1. AlTaP₂Cl₂ (P2/m): DFT (PBE) unit cell volume 117.5 Å³, number of atoms in the cell 6, volume per atom 19.58 Å³
2. antifluorite magnesium germanide: DFT (PBEsol) unit-cell volume (Z = 4) 257.2 Å³
3. LaCuGa (P6₃/mmc): r2SCAN meta-GGA (remark: doubtful: it relaxed to a cell whose proportions differ from the given one's by over 8%) volume of the unit cell (Z = 2) 135.6 Å³, volume per atom 22.60 Å³
4. Zr₃Ni₈In (R3m): r2SCAN meta-GGA unit-cell volume (hexagonal axes) 491.0 Å³, number of atoms in the cell 36